Calculated properties

Compound; Symmetry; lab value; Method; Result
CdAtIO6; P212121; -; r2SCAN+D4; "density 6.57 g/cm³; energy above competing phases 10 meV/atom"
KZr2Te3; P-6m2; -; r2SCAN meta-GGA; "density 5.87 g/cm³; cohesive energy 4.26 eV/atom; states at Fermi level 0.663 per eV per atom"
Al2NbLi; I4/mmm; -; r2SCAN meta-GGA; "density 3.97 g/cm³; energy above competing phases 255 meV/atom; cohesive energy 3.88 eV/atom; states at Fermi level 0.54 per eV per atom"
ThPt2B2C; I4/mmm; -; r2SCAN meta-GGA; "density 13.63 g/cm³; energy above competing phases 33 meV/atom; cohesive energy 6.93 eV/atom; states at Fermi level 0.42 per eV per atom"
NbNSe; Pmmn; -; r2SCAN meta-GGA; "density 5.32 g/cm³; energy above competing phases 24 meV/atom; cohesive energy 5.54 eV/atom; states at Fermi level 0.02 per eV per atom"
Ca3Ni11B4; P6/mmm; -; r2SCAN meta-GGA; "density 6.33 g/cm³; energy above competing phases 20 meV/atom; cohesive energy 4.87 eV/atom; states at Fermi level 0.46 per eV per atom"
tricadmium diarsenide; I-42d; Cd3As2 (I41/acd): density 6.21 g/cm³ (300 K); r2SCAN+rVV10; "density 6.33 g/cm³; energy above competing phases 55 meV/atom; cohesive energy 2.12 eV/atom; states at Fermi level 0.00 per eV per atom"
Ir3BaB2; P6/mmm; -; DFT (PBE); "density 14.10 g/cm³; energy above competing phases 59 meV/atom; cohesive energy 6.43 eV/atom; states at Fermi level 0.21 per eV per atom"
K2Zn(CO3)2; P-4; -; r2SCAN meta-GGA; "density 2.18 g/cm³; energy above competing phases 95 meV/atom; cohesive energy 4.89 eV/atom"
Al3NiLi2; P3m1; -; DFT (PBE); "density 3.06 g/cm³; energy above competing phases 115 meV/atom; cohesive energy 3.31 eV/atom; states at Fermi level 0.23 per eV per atom"
BeRh3Pa; Pm-3m; -; r2SCAN meta-GGA; "density 12.11 g/cm³; cohesive energy 6.06 eV/atom; states at Fermi level 0.17 per eV per atom"
rubidium germanium tribromide; I4/mcm; -; r2SCAN+rVV10; "density 4.11 g/cm³; energy above competing phases 22 meV/atom; cohesive energy 3.04 eV/atom"